Computed values

* BiInO3 [Pna21], O migration by the vacancy mechanism, charge: -2, path: the easiest: r2SCAN on a learned potential's paths migration energy barrier 0.52 eV